Calculated properties

Q: What does PBEsol give for orthorhombic FeGa3Mn3Ni3Ru2 (Imm2)?
A: The energy of mixing from MnRuNiGa and MnFeNiGa in the F-43m structure is -4.058 meV/atom, the Poisson's ratio (Hill average) is 0.314, the longitudinal speed of sound in a polycrystal is 5.971 km/s, the transverse speed of sound in a polycrystal is 3.110 km/s and the elastic Debye temperature is 451.3 K.